With MACE-MPA-0 (machine-learned potential), we obtain for Ba3SrPb2O8 (Amm2) a lowest zone-centre optic mode frequency (negative when imaginary) of -107.8 cm^-1. With DFT-PBEsol, we obtain for InGa3Al2N6 (C222) a lowest zone-centre optic mode frequency (negative when imaginary) of 144.6 cm^-1, an average high-frequency dielectric constant of 5.801, a direction-averaged lattice contribution to the thermal conductivity at 300 K of 62.85 W m⁻¹ K⁻¹, a lattice thermal conductivity (κ_xx + κ_yy + κ_zz)/3 at 300 K with one isotope per element of 64.92 W m⁻¹ K⁻¹ and an isotropically averaged refractive index n(λ → ∞) of 2.409. With DFT (r2SCAN), we obtain for ordered InP₀.₅As₀.₅ (R3m) (biaxially strained by +2% in the (0001) plane) a lowest zone-centre optic mode frequency (negative when imaginary) of 39.56 cm^-1. With DFT (r2SCAN), we obtain for CsCuS (Cmcm) (uniaxial strain ∥ [010]: +2.4%) a lowest zone-centre optic mode frequency (negative when imaginary) of 34.67 cm^-1, an average high-frequency dielectric constant of 3.889 and an isotropically averaged refractive index n(λ → ∞) of 1.972. With rVV10, we obtain for α-tin monoxide (uniaxial strain ∥ [110]: -3%) a lowest zone-centre optic mode frequency (negative when imaginary) of 107.3 cm^-1. With hybrid DFT (HSE06), we obtain for PdCu4Ni2 (P-1) a lowest zone-centre optic mode frequency (negative when imaginary) of 128.8 cm^-1. Calculations on V₂Mn (I4/mmm) (biaxially strained by -1.5% in the (110) plane) with DFT-PBEsol yield a lowest zone-centre optic mode frequency (negative when imaginary) of 226.7 cm^-1. Calculations on TiRhAl₆ (P4/mmm) with PET-OMAD-S (machine-learned potential) yield a lowest zone-centre optic mode frequency (negative when imaginary) of 47.46 cm^-1. Calculations on PdNi₂Ge₄ (R3̄m) (biaxially strained by +4.5% in the (0001) plane) with hybrid DFT (HSE06) yield a lowest zone-centre optic mode frequency (negative when imaginary) of 53.02 cm^-1. Calculations on B19 MoRh (ε = +2.4% along [010], all other strain components zero) with hybrid DFT (HSE06) yield a lowest zone-centre optic mode frequency (negative when imaginary) of -100.2 cm^-1. With DFT (r2SCAN), we obtain for LaPdNi₄ (Cmmm) a lowest zone-centre optic mode frequency (negative when imaginary) of 80.77 cm^-1. Calculations on TiNbFe (Imma) with DFT-PBEsol yield a lowest zone-centre optic mode frequency (negative when imaginary) of 21.02 cm^-1. With hybrid DFT (HSE06), we obtain for LaAu₂Li₂ (I4/mmm) a lowest zone-centre optic mode frequency (negative when imaginary) of 64.33 cm^-1. With DFT-PBEsol, we obtain for V₈Cr (I4/mmm) a lowest zone-centre optic mode frequency (negative when imaginary) of 161.0 cm^-1. Calculations on Pb3S4 (Pbam) with DFT-PBEsol yield a lowest zone-centre optic mode frequency (negative when imaginary) of 27.99 cm^-1. With DFT (r2SCAN), we obtain for HfTiGe₂O₈ (Cmm2) a lowest zone-centre optic mode frequency (negative when imaginary) of 82.44 cm^-1, a direction-averaged lattice contribution to the thermal conductivity at 300 K of 7.862 W m⁻¹ K⁻¹ and a lattice thermal conductivity (κ_xx + κ_yy + κ_zz)/3 at 300 K with one isotope per element of 7.914 W m⁻¹ K⁻¹.